DFT (r2SCAN) predicts that Au1 Ca1 Pd2 in P4/mmm has a unit cell volume of 70.56 Å³ and a number of atoms in the cell of 4.